DFT results

- Rh-Cu compound RhCu5 (P2/m): DFT-r2SCAN volume 12 Å³/atom
- molybdenum nickel germanide Mo2Ni3Ge (P63/mmc): DFT-r2SCAN volume 12 Å³/atom
- Cs2La2SSe3 (P3m1), -0.75% biaxial strain in the (0001) plane: DFT-PBEsol volume 34 Å³/atom
- Nb-Ni-Co compound Nb2Ni3Co (R-3m), at 7.5 GPa: DFT-r2SCAN volume 12 Å³/atom
- Cu-Ag compound Cu9Ag (Pmmm): DFT-r2SCAN volume 12 Å³/atom
- terbium zirconium phosphide Tb3ZrP4 (Cmmm): PET-OMat-S (machine-learned potential) volume 22 Å³/atom
- Fr2AgAuCl6 (I4/mmm): r²SCAN+rVV10 volume 29 Å³/atom
- Pd3ZnIn2 (P4/mmm): DFT-r2SCAN volume 16 Å³/atom
- AlNF (C2/m): optB86b-vdW volume 21 Å³/atom
- Zr-Au-Ag compound Zr2AuAg (Pmmm): DFT-PBEsol volume 19 Å³/atom
- lithium dysprosium bismuth sulfide Li3DyBi2S6 (C2/m): DFT-r2SCAN volume 21 Å³/atom
- W-Cu compound WCu4 (I4/mmm): DFT (LDA) volume 12 Å³/atom
- MgZn7S6Se2 (P3m1): DFT-r2SCAN volume 21 Å³/atom
- Mg-Pt-Cu compound Mg2Pt5Cu (I4/mmm): DFT-r2SCAN volume 15 Å³/atom
- Sr2Pt3AuAs4 (P-4m2): DFT-r2SCAN volume 20 Å³/atom
- molybdenum germanide MoGe (P213): PET-OMat-S (machine-learned potential) volume 16 Å³/atom